Calculated properties

Within PET-OMat-S (machine-learned potential), NbTiO₄ (niobium titanium oxide) in Cmmm, no. 65 is found to have a unit-cell volume (Z = 2) of 138.0 Å³. spinel CdAl₂O₄ in Fd3̄m, no. 227 was studied in PBEsol, where its unit cell volume (Z = 8) equals 591.5 Å³. Bi2 Po2 Te1 in P3̄m1, no. 164 was studied in rev-vdW-DF2, where its volume of the unit cell (Z = 1) equals 185.3 Å³. Within PBE, Ti₂Fe₄InAs (titanium iron indium arsenide) in R3̄m, no. 166 is found to have a unit cell volume (hexagonal axes) of 310.6 Å³ and a number of atoms in the cell of 24. Within r2SCAN, Zn2IrPd5 in Cmmm is found to have a conventional cell volume of 231.5 Å³ and a number of formula units Z of 2. Within PBE, WMo₅N₆ (tungsten molybdenum nitride) in C2/m, no. 12 is found to have a volume of the conventional unit cell (24 atoms) of 242.6 Å³. Within HSE06+D3, As1 Cl2 Sc3 Se2 in Immm, no. 71 is found to have a unit cell volume (Z = 2) of 362.9 Å³ and a volume per atom of 22.68 Å³. Within CAM-B3LYP+SOC, Ge1 O1 P2 Ti1 in Cc, no. 9 is found to have a cell volume V of 451.5 Å³ and a number of formula units Z of 4. ordered Ga₀.₇Al₀.₃ in C2/m, no. 12 was studied in PBEsol, where its conventional cell volume equals 342.0 Å³ and its number of atoms in the cell equals 20. MgV₄O₈ (magnesium vanadium oxide) in C2, no. 5 was studied in r2SCAN+U, where its conventional cell volume (26 atoms) equals 290.9 Å³. Within MACE-MPA-0 (machine-learned potential), ZrPtGe (zirconium platinum germanide) in Pnma, no. 62 is found to have a volume of the conventional unit cell of 208.3 Å³, a number of atoms in the cell of 12 and a volume per atom of 17.36 Å³. Within vdW-DF-cx, Hg4CdTe5 in Imm2 is found to have a conventional cell volume of 684.1 Å³, a number of formula units Z of 2 and a volume per atom of 34.21 Å³. Within r2SCAN, Cu₃VO₄ (copper vanadium oxide) in I4̄2m, no. 121 is found to have a unit cell volume of 184.5 Å³ and a number of atoms in the cell of 16. Ti₂GeC MAX phase was studied in BLYP, where its volume of the conventional unit cell (Z = 2) equals 112.0 Å³. Within HSEsol, I1 K1 O4 in I4₁/a, no. 88 is found to have a cell volume V of 402.5 Å³ and a number of atoms in the cell of 24. Hf3 S3 Se1 Te2 in P31m, no. 157 was studied in HSE06+D3(BJ), where its unit-cell volume equals 217.6 Å³ and its number of formula units Z equals 1.